First-principles data

orthorhombic Sr2Si (space group Pnma); r2SCAN+SOC (remark: The undoped crystal's own electrons and holes change the coefficient by 10 μV/K or more up to 10¹⁸ per cm³ at 600 K and up to 10¹⁹ at 900 K, and the second set's often at heavier doping and lower temperature too. Those values, of which some even have their sign reversed, hang on the gap, and on giving electrons and holes the same relaxation time. r2SCAN usually makes a gap too narrow); undoped Seebeck coefficient (600 K) -284 μV/K; undoped Seebeck coefficient (900 K) -250 μV/K
TaNiAs (space group Pnma); r2SCAN+SOC (remark: The undoped crystal's own electrons and holes change the coefficient by 10 μV/K or more up to 10²¹ per cm³ at 300 K, up to 10²¹ at 600 K and up to 10²¹ at 900 K, and the second set's often at heavier doping and lower temperature too. Those values hang on the overlap, and on giving electrons and holes the same relaxation time. r2SCAN can close a real gap. HSE06 gives these bands no gap); undoped Seebeck coefficient (a, 300 K) 24 μV/K; undoped Seebeck coefficient (a, 600 K) 18 μV/K; undoped Seebeck coefficient (a, 900 K) 9 μV/K; undoped Seebeck coefficient (b, 300 K) 17 μV/K; undoped Seebeck coefficient (b, 600 K) 1 μV/K; undoped Seebeck coefficient (b, 900 K) -9 μV/K
Sr3GeO (space group Imma); HSE06+SOC; undoped Seebeck coefficient (300 K) 4 μV/K; undoped Seebeck coefficient (600 K) 0 μV/K; undoped Seebeck coefficient (900 K) 3 μV/K
LiLaGe2 (space group Pnma); HSE06+SOC; undoped Seebeck coefficient (c, 300 K) 7 μV/K; undoped Seebeck coefficient (c, 600 K) 13 μV/K; undoped Seebeck coefficient (c, 900 K) 11 μV/K
Cu2MgSiTe3S (space group Cm); HSE06+SOC; undoped Seebeck coefficient (900 K) -180 μV/K
AgGaTeSe (space group I212121); r2SCAN+SOC (remark: The undoped crystal's own electrons and holes change the coefficient by 10 μV/K or more up to 10¹⁸ per cm³ at 900 K, and the second set's often at heavier doping and lower temperature too. Those values hang on the gap, and on giving electrons and holes the same relaxation time. r2SCAN usually makes a gap too narrow. HSE06 gives these bands a gap of 1.18 eV); undoped Seebeck coefficient (a, 600 K) -426 μV/K; undoped Seebeck coefficient (a, 900 K) -297 μV/K; undoped Seebeck coefficient (b, 600 K) -448 μV/K; undoped Seebeck coefficient (b, 900 K) -304 μV/K; undoped Seebeck coefficient (c, 600 K) -450 μV/K; undoped Seebeck coefficient (c, 900 K) -318 μV/K
MgOs3B4 (space group Cmcm); r2SCAN+SOC (remark: The undoped crystal's own electrons and holes change the coefficient by 10 μV/K or more up to 10²¹ per cm³ at 300 K, up to 10²¹ at 600 K and up to 10²¹ at 900 K, and the second set's often at heavier doping and lower temperature too. Those values, of which some even have their sign reversed, hang on the overlap, and on giving electrons and holes the same relaxation time. r2SCAN can close a real gap. HSE06 gives these bands no gap); undoped Seebeck coefficient (c, 600 K) 0 μV/K
PdO2 (space group Pnnm); r2SCAN+SOC (remark: The undoped crystal's own electrons and holes change the coefficient by 10 μV/K or more up to 10²⁰ per cm³ at 600 K and up to 10²¹ at 900 K, and the second set's often at heavier doping and lower temperature too. Those values, of which some even have their sign reversed, hang on the gap, and on giving electrons and holes the same relaxation time. r2SCAN usually makes a gap too narrow. HSE06 gives these bands a gap of 1.41 eV); undoped Seebeck coefficient (c, 300 K) -128 μV/K; undoped Seebeck coefficient (c, 600 K) -134 μV/K; undoped Seebeck coefficient (c, 900 K) -146 μV/K
ordered CdTe0.5S0.5 (space group I-42d); HSE06+SOC; undoped Seebeck coefficient (a, 900 K) -674 μV/K; undoped Seebeck coefficient (c, 900 K) -603 μV/K
CaWON2 (space group P1); r2SCAN+SOC (remark: The undoped crystal's own electrons and holes change the coefficient by 10 μV/K or more up to 10¹⁸ per cm³ at 900 K, and the second set's often at heavier doping and lower temperature too. Those values hang on the gap, and on giving electrons and holes the same relaxation time. r2SCAN usually makes a gap too narrow. HSE06 gives these bands a gap of 1.62 eV); undoped Seebeck coefficient (best conducting, 600 K) -195 μV/K; undoped Seebeck coefficient (best conducting, 900 K) -196 μV/K; undoped Seebeck coefficient (second, 600 K) -678 μV/K; undoped Seebeck coefficient (second, 900 K) -405 μV/K; undoped Seebeck coefficient (third, 600 K) 892 μV/K; undoped Seebeck coefficient (third, 900 K) 645 μV/K
vacancy-ordered double perovskite Rb2PdBr6 (space group Fm-3m); r2SCAN+SOC (remark: The undoped crystal's own electrons and holes change the coefficient by 10 μV/K or more up to 10¹⁹ per cm³ at 600 K and up to 10²⁰ at 900 K, and the second set's often at heavier doping and lower temperature too. Those values, of which some even have their sign reversed, hang on the gap, and on giving electrons and holes the same relaxation time. r2SCAN usually makes a gap too narrow. HSE06 gives these bands a gap of 1.22 eV); undoped Seebeck coefficient (300 K) -486 μV/K; undoped Seebeck coefficient (600 K) -253 μV/K; undoped Seebeck coefficient (900 K) -182 μV/K
BaAu2SnSe3S (space group P1); HSE06+SOC; undoped Seebeck coefficient (best conducting, 600 K) 382 μV/K; undoped Seebeck coefficient (best conducting, 900 K) 407 μV/K; undoped Seebeck coefficient (second, 900 K) 127 μV/K; undoped Seebeck coefficient (third, 900 K) -332 μV/K
SrCd2P2 (space group P-3m1); r2SCAN+SOC; undoped Seebeck coefficient (a, 600 K) -606 μV/K; undoped Seebeck coefficient (a, 900 K) -403 μV/K; undoped Seebeck coefficient (c, 600 K) 333 μV/K; undoped Seebeck coefficient (c, 900 K) 332 μV/K
HfS2 (space group R-3m); HSE06+SOC; undoped Seebeck coefficient (a, 900 K) -494 μV/K; undoped Seebeck coefficient (c, 900 K) 202 μV/K
γ-GaSe (space group R3m); HSE06+SOC; undoped Seebeck coefficient (900 K) -142 μV/K
AgAuCl4 (space group C2/c); r2SCAN+SOC (remark: The undoped crystal's own electrons and holes change the coefficient by 10 μV/K or more up to 10¹⁸ per cm³ at 600 K and up to 10¹⁹ at 900 K, and the second set's often at heavier doping and lower temperature too. Those values, of which some even have their sign reversed, hang on the gap, and on giving electrons and holes the same relaxation time. r2SCAN usually makes a gap too narrow. HSE06 gives these bands a gap of 1.83 eV); undoped Seebeck coefficient (600 K) -270 μV/K; undoped Seebeck coefficient (900 K) -206 μV/K
SrCaAs2 (space group P-62m); r2SCAN+SOC (remark: The undoped crystal's own electrons and holes change the coefficient by 10 μV/K or more up to 10¹⁸ per cm³ at 300 K, up to 10¹⁹ at 600 K and up to 10²⁰ at 900 K, and the second set's often at heavier doping and lower temperature too. Those values, of which some even have their sign reversed, hang on the gap, and on giving electrons and holes the same relaxation time. r2SCAN usually makes a gap too narrow. HSE06 gives these bands a gap of 0.57 eV); undoped Seebeck coefficient (300 K) -316 μV/K; undoped Seebeck coefficient (600 K) -220 μV/K; undoped Seebeck coefficient (900 K) -183 μV/K
Ti2NiRuSb2 (space group I-42d); HSE06+SOC; undoped Seebeck coefficient (600 K) 1 μV/K; undoped Seebeck coefficient (900 K) 5 μV/K
Li3PrSb2 (space group P-3m1); DFT-HSE06; undoped Seebeck coefficient (300 K) -15 μV/K; undoped Seebeck coefficient (600 K) -15 μV/K; undoped Seebeck coefficient (900 K) -10 μV/K
ordered CdTe0.5Se0.5 (space group I-42d); HSE06+SOC; undoped Seebeck coefficient (a, 900 K) -520 μV/K; undoped Seebeck coefficient (c, 900 K) -510 μV/K
Sn3TeSeS (space group P21/m); HSE06+SOC; undoped Seebeck coefficient (third, 300 K) -852 μV/K; undoped Seebeck coefficient (third, 600 K) -455 μV/K; undoped Seebeck coefficient (third, 900 K) -339 μV/K
AgMgInSe3 (space group Cm); r2SCAN+SOC (remark: The undoped crystal's own electrons and holes change the coefficient by 10 μV/K or more up to 10¹⁸ per cm³ at 600 K and up to 10¹⁹ at 900 K, and the second set's often at heavier doping and lower temperature too. Those values hang on the gap, and on giving electrons and holes the same relaxation time. r2SCAN usually makes a gap too narrow. HSE06 gives these bands a gap of 1.21 eV); undoped Seebeck coefficient (best conducting, 600 K) -140 μV/K; undoped Seebeck coefficient (best conducting, 900 K) -72 μV/K; undoped Seebeck coefficient (second, 600 K) -547 μV/K; undoped Seebeck coefficient (second, 900 K) -386 μV/K; undoped Seebeck coefficient (third, 600 K) -595 μV/K; undoped Seebeck coefficient (third, 900 K) -416 μV/K
Sr4AsNTe (space group Cmcm); r2SCAN+SOC (remark: The undoped crystal's own electrons and holes change the coefficient by 10 μV/K or more up to 10¹⁹ per cm³ at 900 K, and the second set's often at heavier doping and lower temperature too. Those values hang on the gap, and on giving electrons and holes the same relaxation time. r2SCAN usually makes a gap too narrow. HSE06 gives these bands a gap of 1.13 eV); undoped Seebeck coefficient (600 K) -158 μV/K; undoped Seebeck coefficient (900 K) -108 μV/K
CaYCuSe3 (space group Cmcm); HSE06+SOC; undoped Seebeck coefficient (a, 900 K) -573 μV/K; undoped Seebeck coefficient (b, 900 K) -262 μV/K; undoped Seebeck coefficient (c, 900 K) 416 μV/K
ErHCl (space group R-3m); DFT-HSE06; undoped Seebeck coefficient (a, 300 K) -21 μV/K; undoped Seebeck coefficient (a, 600 K) -29 μV/K; undoped Seebeck coefficient (a, 900 K) -32 μV/K; undoped Seebeck coefficient (c, 300 K) -51 μV/K; undoped Seebeck coefficient (c, 600 K) -89 μV/K; undoped Seebeck coefficient (c, 900 K) -112 μV/K
HfNi3 (space group R-3m); r2SCAN+SOC (remark: The undoped crystal's own electrons and holes change the coefficient by 10 μV/K or more up to 10²¹ per cm³ at 300 K, up to 10²¹ at 600 K and up to 10²¹ at 900 K, and the second set's often at heavier doping and lower temperature too. Those values, of which some even have their sign reversed, hang on the overlap, and on giving electrons and holes the same relaxation time. HSE06 gives these bands no gap); undoped Seebeck coefficient (300 K) -18 μV/K; undoped Seebeck coefficient (600 K) -14 μV/K; undoped Seebeck coefficient (900 K) -5 μV/K
TeS (space group P1); HSE06+SOC; undoped Seebeck coefficient (best conducting, 600 K) 816 μV/K; undoped Seebeck coefficient (best conducting, 900 K) 610 μV/K; undoped Seebeck coefficient (third, 900 K) -45 μV/K
ScPSe4 (space group P-1); HSE06+SOC; undoped Seebeck coefficient (best conducting, 900 K) -19 μV/K; undoped Seebeck coefficient (second, 900 K) -878 μV/K; undoped Seebeck coefficient (third, 900 K) 328 μV/K
Bi4GeTe7 (space group P-3m1); HSE06+SOC; undoped Seebeck coefficient (300 K) -22 μV/K
AlSiTe (space group R-3m); r2SCAN+SOC (remark: The undoped crystal's own electrons and holes change the coefficient by 10 μV/K or more up to 10¹⁸ per cm³ at 900 K, and the second set's often at heavier doping and lower temperature too. Those values hang on the gap, and on giving electrons and holes the same relaxation time. r2SCAN usually makes a gap too narrow. HSE06 gives these bands a gap of 1.44 eV); undoped Seebeck coefficient (a, 600 K) -399 μV/K; undoped Seebeck coefficient (a, 900 K) -359 μV/K; undoped Seebeck coefficient (c, 600 K) 676 μV/K; undoped Seebeck coefficient (c, 900 K) 486 μV/K
BaAuSe3 (space group P21/m); r2SCAN+SOC (remark: The undoped crystal's own electrons and holes change the coefficient by 10 μV/K or more up to 10²¹ per cm³ at 300 K, up to 10²¹ at 600 K and up to 10²¹ at 900 K, and the second set's often at heavier doping and lower temperature too. Those values, of which some even have their sign reversed, hang on the overlap, and on giving electrons and holes the same relaxation time. r2SCAN can close a real gap. HSE06 gives these bands no gap); undoped Seebeck coefficient (300 K) 0 μV/K; undoped Seebeck coefficient (600 K) 1 μV/K; undoped Seebeck coefficient (900 K) 1 μV/K
Ba2Sn (space group Pnma); HSE06+SOC; undoped Seebeck coefficient (300 K) -70 μV/K; undoped Seebeck coefficient (600 K) -73 μV/K; undoped Seebeck coefficient (900 K) -108 μV/K